DFT results

CsKS3 in Cmc21 by r²SCAN+rVV10 -> mass per unit volume 2.99 g/cc, E_compound − E_competing phases -2 meV atom⁻¹, cohesive energy of the solid 3.18 eV per atom
RbCu6P2 in P4/mmm by r²SCAN+rVV10 -> mass per unit volume 5.86 g/cc, E_compound − E_competing phases 17 meV atom⁻¹, cohesive energy of the solid 3.80 eV per atom, DOS at the Fermi level 0.33 per eV per atom
Li2CuCrO4 in Imma by r²SCAN -> mass per unit volume 4.65 g/cc, E_compound − E_competing phases 46 meV atom⁻¹, cohesive energy of the solid 4.59 eV per atom, DOS at the Fermi level 0.06 per eV per atom
AlNi2Cu2 in R-3m by PBEsol -> mass per unit volume 7.860 g/cc, mean distance to the closest neighbouring atom 2.462 angstrom, length of lattice vector a 2.590 angstrom, lattice constant c 29.62 angstrom, ⟨d⟩ from the Al site to its 12 NNs 2.513 angstrom
La(OH)3 in Pmn21 by r²SCAN+D4 -> mass per unit volume 4.21 g/cc; vs measured: La(OH)3 (hexagonal, P63/m): density 4.45 g/cm³
NaLu3CO3 in Pm-3m by r²SCAN -> mass per unit volume 9.68 g/cc, E_compound − E_competing phases 24 meV atom⁻¹, cohesive energy of the solid 6.32 eV per atom, DOS at the Fermi level 0.01 per eV per atom
ordered W0.5Mo0.5Se2 in Pmma by r²SCAN+rVV10 -> mass per unit volume 7.98 g/cc, cohesive energy of the solid 4.89 eV per atom
ZrNbSi in I4/mmm by r²SCAN -> mass per unit volume 6.48 g/cc, cohesive energy of the solid 6.40 eV per atom, DOS at the Fermi level 0.45 per eV per atom
YNiP in P63/mmc by PBE -> mass per unit volume 5.81 g/cc, E_compound − E_competing phases -93 meV atom⁻¹, cohesive energy of the solid 5.39 eV per atom, DOS at the Fermi level 0.50 per eV per atom
CuAuS in Cmcm by r²SCAN -> mass per unit volume 8.73 g/cc, cohesive energy of the solid 3.57 eV per atom
CrB-type ThCo by PBE -> mass per unit volume 11.67 g/cc, E_compound − E_competing phases -104 meV atom⁻¹, cohesive energy of the solid 6.00 eV per atom, DOS at the Fermi level 0.70 per eV per atom
Sc6NiSi3 in Pmmm, no spin by PBE -> mass per unit volume 3.59 g/cc, cohesive energy of the solid 4.96 eV per atom, DOS at the Fermi level 0.82 per eV per atom
ScAgSn in F-43m by PBEsol -> mass per unit volume 6.801 g/cc, mean distance to the closest neighbouring atom 2.782 angstrom, length of lattice vector a 6.425 angstrom, ⟨d⟩ from the Ag site to its 8 NNs 2.782 angstrom
P in Cmmm by r²SCAN+rVV10 -> mass per unit volume 3.38 g/cc, E_compound − E_competing phases 235 meV atom⁻¹, cohesive energy of the solid 3.31 eV per atom, DOS at the Fermi level 0.41 per eV per atom; vs measured: P (P4 molecular solid): density 1.82 g/cm³ (298 K); P (phase not stated): cohesive energy 3.43 eV per atom (0 K)
ThRhIrZn in P4/nmm by r²SCAN -> mass per unit volume 13.40 g/cc, cohesive energy of the solid 5.56 eV per atom, DOS at the Fermi level 0.459 per eV per atom
Ti2OCl in P-3m1 by r²SCAN+rVV10 -> mass per unit volume 4.32 g/cc, E_compound − E_competing phases 175 meV atom⁻¹, cohesive energy of the solid 5.50 eV per atom, DOS at the Fermi level 0.59 per eV per atom
γ-VH2 in Fm-3m, -0.5% biaxial strain in the (001) plane by PBEsol -> mass per unit volume 4.901 g/cc, mean distance to the closest neighbouring atom 1.800 angstrom, shortest H nearest-neighbour distance 1.800 angstrom, maximum first-shell bond length around hydrogen 1.800 angstrom, lattice strain Δd/d0 of the (001) planes 0.411 %; vs measured: unstrained VH2 (Fm-3m): density 4.55 g/cm³
(HNO3)2(Cl2) in P21/c by r²SCAN+D4 -> mass per unit volume 1.84 g/cc, E_compound − E_competing phases 28 meV atom⁻¹
MgCl2 in P42/mnm by PBE -> mass per unit volume 2.348 g/cc, mean distance to the closest neighbouring atom 2.499 angstrom, length of lattice vector a 6.009 angstrom, lattice constant c 3.730 angstrom, ⟨d⟩ from the Mg site to its 6 NNs 2.528 angstrom; vs measured: MgCl2 (chloromagnesite, R-3m): density 2.325 g/cm³
KHg2 in Imma by r²SCAN -> mass per unit volume 7.68 g/cc, cohesive energy of the solid 0.89 eV per atom, DOS at the Fermi level 0.54 per eV per atom; vs measured: density 7.95 g/cm³ (α, KHg2 type, orthorhombic)
LiCa2Ag in Fm-3m by PBE -> mass per unit volume 2.96 g/cc, E_compound − E_competing phases 35 meV atom⁻¹, cohesive energy of the solid 2.15 eV per atom, DOS at the Fermi level 0.98 per eV per atom
Nb in Im-3m by PBE -> mass per unit volume 8.51 g/cc, E_compound − E_competing phases -1 meV atom⁻¹, cohesive energy of the solid 6.99 eV per atom, DOS at the Fermi level 1.51 per eV per atom; vs measured: density 8.57 g/cm³ (cubic, 298 K), cohesive energy 7.5 eV per atom (298 K)
rutile ZnF2 in P42/mnm by PBE -> mass per unit volume 4.69 g/cc, E_compound − E_competing phases -2293 meV atom⁻¹, cohesive energy of the solid 3.44 eV per atom; vs measured: density 4.96 g/cm³ (rutile, X-ray), cohesive energy 3.63 eV per atom (heats of formation)
V2O5 in C2221 by r²SCAN -> mass per unit volume 4.35 g/cc, E_compound − E_competing phases 127 meV atom⁻¹, cohesive energy of the solid 5.71 eV per atom; vs measured: V2O5 (Pmmn): density 3.357 g/cm³; V2O5 (orthorhombic, Pmmn): cohesive energy 3802 kJ/mol (atomization energy at 0 K)
Li4CuBeGe2 in P-6m2 by r²SCAN -> mass per unit volume 3.43 g/cc, E_compound − E_competing phases 36 meV atom⁻¹, cohesive energy of the solid 3.01 eV per atom, DOS at the Fermi level 0.14 per eV per atom
Ce2N3H in P3m1, no spin by r²SCAN+rVV10 -> mass per unit volume 6.94 g/cc, cohesive energy of the solid 5.54 eV per atom
LuIr8 in I4/mmm by PBE -> mass per unit volume 20.62 g/cc, E_compound − E_competing phases 148 meV atom⁻¹, cohesive energy of the solid 7.11 eV per atom, DOS at the Fermi level 1.18 per eV per atom
cubic perovskite CsGeBr3 by r²SCAN+rVV10 -> mass per unit volume 4.46 g/cc, E_compound − E_competing phases 8 meV atom⁻¹, cohesive energy of the solid 3.09 eV per atom
CsBr2F in P4/mmm by r²SCAN+rVV10 -> mass per unit volume 4.03 g/cc, E_compound − E_competing phases -6 meV atom⁻¹, cohesive energy of the solid 2.67 eV per atom
PtF3 in R-3 by PBE -> mass per unit volume 7.19 g/cc, E_compound − E_competing phases 60 meV atom⁻¹, cohesive energy of the solid 3.36 eV per atom
CsRhSnO4 in Pmmn by r²SCAN+rVV10 -> mass per unit volume 5.94 g/cc, cohesive energy of the solid 4.68 eV per atom
Li3Ir in Fm-3m by r²SCAN -> mass per unit volume 6.80 g/cc, E_compound − E_competing phases 271 meV atom⁻¹, cohesive energy of the solid 2.89 eV per atom, DOS at the Fermi level 0.16 per eV per atom